Li<sub>11</sub>O<sub>6</sub> (lithium oxide) (P6<sub>3</sub>/mmc) by r2SCAN (remark: the magnetic order is undecided) -> net magnetic moment 0.06 μB/atom
InAl<sub>2</sub>P<sub>3</sub> (indium aluminum phosphide) (Cc) by r2SCAN (remark: signs depend on the cell's orientation) -> second-harmonic coefficient (d33) 32.8 pm/V, second-harmonic coefficient (d11) -23.2 pm/V, second-harmonic coefficient (d12) 23.2 pm/V, second-harmonic coefficient (d32) -16.1 pm/V, second-harmonic coefficient (d31) -16.0 pm/V, second-harmonic coefficient (d13) 0.46 pm/V
wurtzite beryllium oxide, v<sub>O</sub>-v<sub>O</sub> pair by HSE06 -> net spin moment (charge +2) 0 μB, net spin moment (charge +1) 1 μB, net spin moment (charge 0) 0 μB, net spin moment (charge -1) 1 μB, net spin moment (charge -2) 0 μB
Y<sub>2</sub>Ni<sub>2</sub>Ag intermetallic (Cmmm) by r2SCAN -> permittivity at 633 nm (ε1) -4.4, permittivity at 633 nm (ε2) 18
ZnSc<sub>2</sub>F<sub>8</sub> (zinc scandium fluoride) (C2/m) by r2SCAN -> bulk modulus 88 GPa
Ba<sub>2</sub>SrRuSe<sub>6</sub> (barium strontium ruthenium selenide) (R-3) by AM05 (remark: doubtful: it includes the strain energy of another functional's geometry) -> formation energy -1.02 eV/atom
Pt2AgSn4 (R-3m), Ga substituting for Sn (4-fold site), 1 in 16 by r2SCAN -> density of states within about 0.4 eV of the Fermi level 0.340 states/eV per atom
RbK3Ag2Bi2 (Pm) by r2SCAN+rVV10 shifted to the HSE06 gap -> refractive index at 589 nm (at 37° from c) 3.40, refractive index at 589 nm (along b) 4.47, refractive index at 589 nm (at 51° from a) 4.94
MoNi3 on AlGaN2(10-10) by r2SCAN with HSE06 band edges (remark: this method failed its lab check) -> electron barrier 1.98 eV, hole barrier 2.20 eV
C<sub>7</sub>H<sub>6</sub>O<sub>4</sub>N<sub>3</sub>S<sub>2</sub>Cl (P1) by r2SCAN+rVV10 -> electron mass (along [01−1]) 3.3 m_e, electron mass (along a) 6.2 m_e
Y<sub>3</sub>IrPd<sub>2</sub>Al<sub>3</sub> intermetallic (P-62m) by r2SCAN -> bulk modulus 106 GPa
Y<sub>2</sub>PN<sub>2</sub> (I4/mmm) by PBEsol -> density 4.767 g/cm³, mean distance to the nearest neighbour 2.439 Å, lattice constant a 3.541 Å, lattice constant c 13.16 Å, mean distance from the Y site to its 4 nearest neighbours 2.267 Å
β-gallium(II) sulfide, P<sub>S</sub> by HSE06 -> transition level above valence band (0/-1) 0.55 eV, transition level below conduction band (0/-1) 1.86 eV
Nb3Au (Pm-3n), +1.5% uniaxial strain along [001] by PBEsol -> density of states within about 0.2 eV of the Fermi level 1.443 states/eV per atom, energy relative to the unstrained cell 3.342 meV/atom, uniaxial stress, positive in tension 4.452 GPa
CsBiZn<sub>2</sub>Cl<sub>8</sub> (cesium bismuth zinc chloride) (R-3) by r2SCAN shifted to the HSE06 gap+SOC -> refractive index at long wavelengths 1.90, electronic permittivity 3.62, refractive index at 589 nm 1.97, birefringence at long wavelengths 0.013, birefringence at 589 nm 0.016, Abbe number 17
tin(IV) pyrophosphate (P-1) by r2SCAN+SOC -> valence spin splitting 0.00 meV, valence spin splitting coefficient α 0.00 eV Å, conduction spin splitting 0.00 meV, conduction spin splitting coefficient α 0.00 eV Å
CoAgRu<sub>6</sub> intermetallic (P2/m) by PBEsol -> net magnetic moment 0.18 μB/atom
K<sub>2</sub>MoBr<sub>6</sub> (potassium molybdenum bromide) (I4/m) by r2SCAN+U+rVV10 -> electron mass (in the ab plane) 2.9 m_e
Ti<sub>3</sub>GeN (Cmcm) by r2SCAN -> net magnetic moment 0.00 μB/atom
Tl<sub>3</sub>Y<sub>2</sub>AcSe<sub>6</sub> (thallium yttrium actinium selenide) (C2/m) by r2SCAN+rVV10 -> mean Bader charge (Tl) 0.57 e, mean Bader charge (Y) 1.96 e, mean Bader charge (Ac) 1.98 e, mean Bader charge (Se) -1.27 e
alpha-Ga2O3 (R-3c), Ni substituting for Ga, 1 in 28 by PBEsol -> calculated gap between filled and empty levels 0.000 eV
Ca2MnIr3 (R-3m) by r2SCAN -> formation energy -0.50 eV/atom
Ag<sub>6</sub>Sn<sub>3</sub>Ge<sub>3</sub>Si<sub>4</sub>P<sub>12</sub> (Cm) by r2SCAN+rVV10 -> formation energy -0.13 eV/atom
szomolnokite (FeSO<sub>4</sub>·H<sub>2</sub>O) by optB86b-vdW -> calculated least direct gap 0.40 eV